{"formula": "tetragonal CuNiMnO4", "sg": "#95", "xc": "r2SCAN+U", "volume of the conventional unit cell [Å³]": 282.5, "number of atoms in the cell": 28, "volume per atom [Å³]": 10.09}